| Crystal | Symmetry | Method | Remark | Result |
|---|---|---|---|---|
| LiBeP | P4/nmm | r2SCAN shifted to the HSE06 gap | - | theoretical absorption onset energy minus bandgap 1.27 eV; optical absorption edge at 10 μm⁻¹ (direct transitions only) 3.87 eV; α at 589 nm (direct transitions only) 0.00 per μm; ideal PCE at 0.5 μm absorber thickness (direct transitions only) 3.5 % |
| Cu2MnS2Se2Sn | C2, no. 5 | r2SCAN shifted to the HSE06 gap | - | theoretical absorption onset energy minus bandgap 0.03 eV; optical absorption edge at 10 μm⁻¹ (direct transitions only) 2.05 eV; α at 589 nm (direct transitions only) 13 per μm; ideal PCE at 0.5 μm absorber thickness (direct transitions only) 31.9 % |
| stannite Cu2CdSnS4 | I-42m | r2SCAN shifted to the HSE06 gap | - | theoretical absorption onset energy minus bandgap 0.02 eV; optical absorption edge at 10 μm⁻¹ (direct transitions only) 2.11 eV; α at 589 nm (direct transitions only) 9.9 per μm; ideal PCE at 0.5 μm absorber thickness (direct transitions only) 31.7 % |
| Cl6Cs2HgW | R-3m, no. 166 | r2SCAN+U+rVV10 shifted to the HSE06 gap | - | theoretical absorption onset energy minus bandgap 0.22 eV; optical absorption edge at 10 μm⁻¹ (direct transitions only) 3.65 eV; α at 589 nm (direct transitions only) 0.25 per μm; ideal PCE at 0.5 μm absorber thickness (direct transitions only) 14.6 % |
| Er2K2PaS6 | C2/m, no. 12 | r2SCAN+rVV10 shifted to the HSE06 gap | 4f levels left out | theoretical absorption onset energy minus bandgap 0.04 eV; optical absorption edge at 10 μm⁻¹ (direct transitions only) 4.73 eV; α at 589 nm (direct transitions only) 4.3 per μm; ideal PCE at 0.5 μm absorber thickness (direct transitions only) 18.5 % |
| Ca2BiMnO6 | C2/m | r2SCAN+U shifted to the HSE06 gap | - | theoretical absorption onset energy minus bandgap 0.75 eV; optical absorption edge at 10 μm⁻¹ (direct transitions only) 2.84 eV; α at 589 nm (direct transitions only) 0.26 per μm; ideal PCE at 0.5 μm absorber thickness (direct transitions only) 11.9 % |
| C10H10O4 | P-1, no. 2 | r2SCAN+rVV10 shifted to the HSE06 gap | - | theoretical absorption onset energy minus bandgap 0.00 eV; optical absorption edge at 10 μm⁻¹ (direct transitions only) 2.64 eV; α at 589 nm (direct transitions only) 0.00 per μm; ideal PCE at 0.5 μm absorber thickness (direct transitions only) 12.1 % |
| Cs2WCl4F2 | C2/m | r2SCAN+U+rVV10 shifted to the HSE06 gap | - | theoretical absorption onset energy minus bandgap 1.71 eV; optical absorption edge at 10 μm⁻¹ (direct transitions only) 4.88 eV; α at 589 nm (direct transitions only) 0.00 per μm; ideal PCE at 0.5 μm absorber thickness (direct transitions only) 1.7 % |
| O22Sn5W8 | P6_3/m, no. 176 | r2SCAN+U shifted to the HSE06 gap | - | theoretical absorption onset energy minus bandgap 0.12 eV; optical absorption edge at 10 μm⁻¹ (direct transitions only) 2.58 eV; α at 589 nm (direct transitions only) 0.00 per μm; ideal PCE at 0.5 μm absorber thickness (direct transitions only) 13.0 % |
| Sr4Fe4O11 | Cmmm | r2SCAN+U shifted to the HSE06 gap | - | theoretical absorption onset energy minus bandgap 0.24 eV; optical absorption edge at 10 μm⁻¹ (direct transitions only) 2.12 eV; ideal PCE at 0.5 μm absorber thickness (direct transitions only) 21.2 % |
| Pu2Rb3ScTe6 | C2/m, no. 12 | r2SCAN+rVV10 shifted to the HSE06 gap | - | theoretical absorption onset energy minus bandgap 0.37 eV; optical absorption edge at 10 μm⁻¹ (direct transitions only) 2.98 eV; α at 589 nm (direct transitions only) 0.29 per μm; ideal PCE at 0.5 μm absorber thickness (direct transitions only) 14.2 % |
| orthorhombic CuO2Sr | - | r2SCAN shifted to the HSE06 gap | - | theoretical absorption onset energy minus bandgap 0.18 eV; optical absorption edge at 10 μm⁻¹ (direct transitions only) 3.56 eV; α at 589 nm (direct transitions only) 0.00 per μm; ideal PCE at 0.5 μm absorber thickness (direct transitions only) 1.2 % |
| SrBiCuS3 | Pnma | r2SCAN shifted to the HSE06 gap with spin–orbit coupling | - | theoretical absorption onset energy minus bandgap 0.24 eV; optical absorption edge at 10 μm⁻¹ (direct transitions only) 2.09 eV; α at 589 nm (direct transitions only) 11 per μm; ideal PCE at 0.5 μm absorber thickness (direct transitions only) 25.7 % |
| GeNa4P4Sr2 | Cc, no. 9 | r2SCAN+rVV10 shifted to the HSE06 gap | - | theoretical absorption onset energy minus bandgap 0.21 eV; optical absorption edge at 10 μm⁻¹ (direct transitions only) 2.61 eV; α at 589 nm (direct transitions only) 4.0 per μm; ideal PCE at 0.5 μm absorber thickness (direct transitions only) 27.6 % |
| Li6N4Ru | P4_2/nmc, no. 137 | r2SCAN shifted to the HSE06 gap | - | theoretical absorption onset energy minus bandgap 0.32 eV; optical absorption edge at 10 μm⁻¹ (direct transitions only) 2.10 eV; α at 589 nm (direct transitions only) 11 per μm; ideal PCE at 0.5 μm absorber thickness (direct transitions only) 21.2 % |
| Cu3Mo2O10 | P2_1/c, no. 14 | r2SCAN shifted to the HSE06 gap | - | theoretical absorption onset energy minus bandgap 0.44 eV; optical absorption edge at 10 μm⁻¹ (direct transitions only) 1.44 eV; α at 589 nm (direct transitions only) 17 per μm; ideal PCE at 0.5 μm absorber thickness (direct transitions only) 19.5 % |